Simulation summary

DFT (r2SCAN) gives AgMgIrF6 (P-31c) a one-dimensional rms displacement of Ag atoms at 298 K of 0.123 Å, a one-dimensional rms displacement of Mg atoms at 298 K of 0.114 Å, a one-dimensional rms displacement of Ir atoms at 298 K of 0.100 Å and a one-dimensional rms displacement of F atoms at 298 K of 0.136 Å. r2SCAN+U gives ZnMn(CO3)2 (R-3, No. 148) a one-dimensional rms displacement of Zn atoms at 298 K of 0.082 Å, a one-dimensional rms displacement of Mn atoms at 298 K of 0.082 Å, a one-dimensional rms displacement of C atoms at 298 K of 0.075 Å and a one-dimensional rms displacement of O atoms at 298 K of 0.089 Å. r2SCAN+rVV10 predicts that Ni2SbTe2 (P63/mmc, No. 194) has a one-dimensional rms displacement of Ni atoms at 298 K of 0.089 Å, a one-dimensional rms displacement of Sb atoms at 298 K of 0.085 Å and a one-dimensional rms displacement of Te atoms at 298 K of 0.090 Å. DFT (r2SCAN) gives Rb2Co3S4 (Ibam, No. 72) a one-dimensional rms displacement of Rb atoms at 298 K of 0.141 Å, a one-dimensional rms displacement of Co atoms at 298 K of 0.109 Å and a one-dimensional rms displacement of S atoms at 298 K of 0.112 Å. DFT (r2SCAN) gives LaY2TaO7 (Cmcm, No. 63) a one-dimensional rms displacement of La atoms at 298 K of 0.071 Å, a one-dimensional rms displacement of Y atoms at 298 K of 0.066 Å, a one-dimensional rms displacement of Ta atoms at 298 K of 0.056 Å and a one-dimensional rms displacement of O atoms at 298 K of 0.078 Å. DFT (r2SCAN) gives La2ZnPdO6 (P21/c, No. 14) a one-dimensional rms displacement of La atoms at 298 K of 0.076 Å, a one-dimensional rms displacement of Zn atoms at 298 K of 0.074 Å, a one-dimensional rms displacement of Pd atoms at 298 K of 0.057 Å and a one-dimensional rms displacement of O atoms at 298 K of 0.088 Å. r2SCAN+U predicts that ZnCoSi2O6 (C2/c, No. 15) has a one-dimensional rms displacement of Zn atoms at 298 K of 0.084 Å, a one-dimensional rms displacement of Co atoms at 298 K of 0.076 Å, a one-dimensional rms displacement of Si atoms at 298 K of 0.066 Å and a one-dimensional rms displacement of O atoms at 298 K of 0.085 Å. r2SCAN+rVV10 predicts that Al2TeSe2 (I41md, No. 109) has a one-dimensional rms displacement of Al atoms at 298 K of 0.113 Å, a one-dimensional rms displacement of Te atoms at 298 K of 0.140 Å and a one-dimensional rms displacement of Se atoms at 298 K of 0.110 Å. DFT (r2SCAN) gives half-Heusler TiNiGe (F-43m, No. 216) a one-dimensional rms displacement of Ti atoms at 298 K of 0.062 Å, a one-dimensional rms displacement of Ni atoms at 298 K of 0.062 Å and a one-dimensional rms displacement of Ge atoms at 298 K of 0.063 Å. r2SCAN+rVV10 predicts that K2CoSe2 (Ibam) has a one-dimensional rms displacement of K atoms at 298 K of 0.151 Å, a one-dimensional rms displacement of Co atoms at 298 K of 0.123 Å and a one-dimensional rms displacement of Se atoms at 298 K of 0.134 Å. DFT (r2SCAN) predicts that Dy3CuSnSe7 (P63, No. 173) has a one-dimensional rms displacement of Dy atoms at 298 K of 0.111 Å, a one-dimensional rms displacement of Cu atoms at 298 K of 0.145 Å, a one-dimensional rms displacement of Sn atoms at 298 K of 0.099 Å and a one-dimensional rms displacement of Se atoms at 298 K of 0.104 Å. DFT (r2SCAN) gives manganese metal (P4132, No. 213) a one-dimensional rms displacement of Mn atoms at 298 K of 0.079 Å.